Compound; Symmetry; Case; measured; Method; Result
F3 Sn1; R-3, No. 148; -; -; an independent-particle absorption spectrum (r2SCAN+rVV10, shifted to HSE06's gap); "birefringence value (Δn) at λ = 589 nm 0.026; n(589 nm) 1.69; calculated absorption onset relative to the band gap 0.27 eV"
orthorhombic SnSe; Pnma, No. 62; nanosheet, 2 layers; -; LDA; cleavage energy 0.43 J/m²
NbIr; P4/mmm; -; bulk modulus 301 GPa (CuAu type); GGA-PBEsol; bulk modulus B 282 GPa
Cs2AgYCl6; Fm-3m; -; -; GGA-PBEsol; electron effective mass m* 0.37 m_0
rock-salt BaS; -; -1.6% biaxial strain in the (110) plane; unstrained BaS (rock salt, Fm-3m): band gap 3.78 eV (indirect); GGA-PBEsol; calculated band gap 1.90 eV
chalcopyrite-type LiPN2; -; at 10 GPa; -; PBEsol+D3; calculated minimum direct energy gap 4.316 eV
monoclinic AgO; -; -; -; r²SCAN; electronic part of the relative permittivity at the r²SCAN level 19.64
Ir1 Li2 Mg1 Si1; R3m, No. 160; -; -; GGA-PBEsol; "electrical resistivity due to phonon scattering at 300 K along the least resistive direction 7.53 micro-ohm cm; ratio of the resistivity along the least conductive direction to that along the most conductive 15.88; ρ_ph(77 K) from Ziman's resistivity formula 1.54 micro-ohm cm; temperature coefficient of the phonon-limited resistivity at 300 K 0.39 % per K; Drude relaxation time at 300 K 19.5 fs; plasma frequency (PBEsol) 4.78 eV"